monoclinic Na4MgTeO6 (#5) was studied in r²SCAN, where its electron mass (at 9° from the normal to the bc plane) equals 0.44 m_e, its electron mass (along b) equals 0.45 m_e and its electron mass (at 9° from c) equals 0.49 m_e. monoclinic La2Fe2Al2C (#12) (+0.8% biaxial strain in the (001) plane) was studied in SevenNet-l3i5 (machine-learned potential) (remark: without LO-TO splitting), where its highest zone-center phonon frequency equals 830 cm⁻¹. orthorhombic NiAgCuAl (#47) (+2% biaxial strain in the (001) plane) was studied in GGA-PBEsol (remark: doubtful), where its energy relative to the unstrained cell equals 6.232 meV/atom. Within SCAN, orthorhombic InGa2AlSb4 (#25) is found to have a computed smallest direct gap of 0.235 eV.